r2SCAN+rVV10 gives WC (10-11) grown on MnAs (10-10) an ideal work of separation of 2.33 J/m², a minimum distance across the interface d_min of 2.19 Å and a contact potential difference Φ(WC) − Φ(MnAs) of -0.617 eV.
r2SCAN+rVV10 predicts that PbO (100) grown on Ba2MgWO6 (111) has an ideal work of separation of 0.728 J/m², a minimum distance across the interface d_min of 2.00 Å and an interface dipole Δ of 0.937 eV.
r2SCAN+rVV10 gives BeO (0001)A grown on WS2 (0001) an ideal work of separation of 0.374 J/m², a minimum distance across the interface d_min of 2.94 Å and an interface dipole Δ of 0.0764 eV.
r2SCAN+rVV10 predicts that Ti8C5 (01-12) grown on Al (100) has an ideal work of separation of 2.92 J/m², a minimum distance across the interface d_min of 2.04 Å and a contact potential difference Φ(Ti8C5) − Φ(Al) of -0.522 eV.
r2SCAN+rVV10 gives NiB (010) grown on InSe (0001) [P-6m2] (remark: this method failed a lab check: work of separation) an ideal work of separation of 0.39 J/m².
r2SCAN+rVV10 predicts that SrMg2As2 (10-11) grown on CaMg2As2 (10-11) has an ideal work of separation of 1.38 J/m², a minimum distance across the interface d_min of 2.64 Å and an interface dipole Δ of -0.355 eV.
r2SCAN+rVV10 gives I41/amd TaBO4(110) on Pnma LaAsTe(001) an ideal work of separation of 0.74 J/m², a minimum distance across the interface d_min of 2.42 Å and an interface dipole Δ of 1.12 eV.
r2SCAN+rVV10 predicts that I-42d ZnGeAs2(110) on P-4m2 InGaSb2(100) [zincblende (110)] has an ideal work of separation of 0.80 J/m², a minimum distance across the interface d_min of 2.44 Å and an interface dipole Δ of 0.32 eV.
r2SCAN+rVV10 gives SrSnO3 (010) grown on monoclinic Al2O3 (100) an ideal work of separation of 2.22 J/m², a minimum distance across the interface d_min of 1.90 Å and an interface dipole Δ of -0.668 eV.
r2SCAN+rVV10 gives 1T'-MoTe2 (001) grown on monoclinic HfO2 (11-1) (remark: this method failed a lab check: work of separation) an ideal work of separation of 0.494 J/m².
r2SCAN+rVV10 gives Pd (111) on LiF (001) (remark: this method failed a lab check: a work of adhesion's change between two substrates) an ideal work of separation of 0.490 J/m², a work of adhesion Wad (at most 2γ_metal) of 0.492 J/m² and an equilibrium wetting angle θeq of 138 °.
r2SCAN+rVV10 gives W (110) on TaC (110) an ideal work of separation of 5.48 J/m², a work of adhesion Wad (at most 2γ_metal) of 5.48 J/m², an equilibrium wetting angle θeq of 66.4 ° and an interfacial separation of 1.96 Å.
r2SCAN+rVV10 predicts that CeO2 (111) grown on MoSe2 (0001) has an ideal work of separation of 0.369 J/m², a minimum distance across the interface d_min of 3.08 Å and an interface dipole Δ of 0.0269 eV.
r2SCAN+rVV10 gives Ibam SiS2(110) on I4/mmm Ba2ZrO4(110) an ideal work of separation of 0.27 J/m², a minimum distance across the interface d_min of 2.96 Å and an interface dipole Δ of -0.33 eV.
r2SCAN+rVV10 predicts that YNiSb (100) grown on CsH (100) has an ideal work of separation of 1.15 J/m², a minimum distance across the interface d_min of 1.58 Å and an interface dipole Δ of 3.40 eV.
r2SCAN+rVV10 gives CuAl (11-2) grown on LaMg3 (110) an ideal work of separation of 2.40 J/m² and a minimum distance across the interface d_min of 2.44 Å.
r2SCAN+rVV10 gives C2/c Y2GeO5(20-1) on R-3m RbTmO2(0001) an ideal work of separation of 0.180 J/m², a minimum distance across the interface d_min of 3.10 Å and an interface dipole Δ of 0.758 eV.
r2SCAN+rVV10 gives NdBO3 (011) grown on hexagonal MoS2 (0001) an ideal work of separation of 0.463 J/m², a minimum distance across the interface d_min of 3.16 Å and an interface dipole Δ of -0.261 eV.
r2SCAN+rVV10 predicts that ZrN (100) grown on HfRu (100) has an ideal work of separation of 5.33 J/m², a minimum distance across the interface d_min of 2.12 Å and a contact potential difference Φ(ZrN) − Φ(HfRu) of -1.92 eV.
r2SCAN+rVV10 gives Nb (110) grown on LaMg (110) an ideal work of separation of 2.55 J/m², a minimum distance across the interface d_min of 2.81 Å and a contact potential difference Φ(Nb) − Φ(LaMg) of 1.38 eV.
r2SCAN+rVV10 predicts that ZrGe2 (010) grown on Pb2ZrTiO6 (110) [perovskite (100)] (remark: this method failed a lab check: work of separation) has an ideal work of separation of 1.58 J/m².
r2SCAN+rVV10 gives cubic LaAlO3 (110) grown on PbSe (110) an ideal work of separation of 0.58 J/m², a minimum distance across the interface d_min of 2.44 Å and an interface dipole Δ of 0.21 eV.
r2SCAN+rVV10 predicts that Pmmn CuTe(001) on I4/mcm Mo5Ge3(100) has an ideal work of separation of 0.97 J/m², a minimum distance across the interface d_min of 2.77 Å and a contact potential difference Φ(CuTe) − Φ(Mo5Ge3) of 0.35 eV.
r2SCAN+rVV10 gives P-3m1 CaMg2Bi2(10-11) on P-3m1 SrMg2Bi2(10-11) an ideal work of separation of 1.01 J/m², a minimum distance across the interface d_min of 2.91 Å and an interface dipole Δ of 0.200 eV.
r2SCAN+rVV10 gives AgInTe2 (001) grown on Ag2SiS3 (001) an ideal work of separation of 0.373 J/m², a minimum distance across the interface d_min of 2.55 Å and an interface dipole Δ of 0.358 eV.
r2SCAN+rVV10 gives P31c Si3N4(10-10) on Pmc21 AlGaN2(100) [wurtzite (11-20)] an ideal work of separation of 2.46 J/m², a minimum distance across the interface d_min of 1.51 Å and an interface dipole Δ of 2.24 eV.
r2SCAN+rVV10 predicts that HgI2 (001) grown on BeO (10-10) has an ideal work of separation of 0.324 J/m², a minimum distance across the interface d_min of 3.02 Å and an interface dipole Δ of -0.490 eV.
r2SCAN+rVV10 gives InGaAs2 (100) [zincblende (110)] grown on GaSb (110) a work of separation W_sep of 1.46 J/m², a closest atomic contact across the interface of 2.46 Å and an interface dipole Δ of 0.17 eV.
r2SCAN+rVV10 gives P-3m1 BaMg2As2(0001) on Fm-3m KF(100), fit 2 an ideal work of separation of 0.606 J/m², a minimum distance across the interface d_min of 2.05 Å and an interface dipole Δ of 3.04 eV.
r2SCAN+rVV10 predicts that Pmn21 Cu2MgSiS4(010) on P-4m2 CdZnTe2(100) [zincblende (110)] has an ideal work of separation of 0.49 J/m², a minimum distance across the interface d_min of 2.63 Å and an interface dipole Δ of 0.00 eV.
r2SCAN+rVV10 predicts that In (110) grown on HgCdO2 (100) (remark: this method failed a lab check: work of separation) has an ideal work of separation of 0.917 J/m².
r2SCAN+rVV10 gives LuRh2 (100) grown on TiAl3 (112) an ideal work of separation of 3.86 J/m², a minimum distance across the interface d_min of 2.38 Å and a contact potential difference Φ(LuRh2) − Φ(TiAl3) of 0.212 eV.